Crystal & Symmetry & Method & Result \\
\hline
CsCl-type SbIn & Pm$\bar{3}$m & PET-OMAD-S (machine-learned potential) & volume of the unit cell (Z = 1) 51.82 Å³ \\
In3AsS3 & P21/m & PET-MAD-S 1.6 (machine-learned potential) & cell volume (Z = 2) 324.1 Å³; volume per atom 23.15 Å³ \\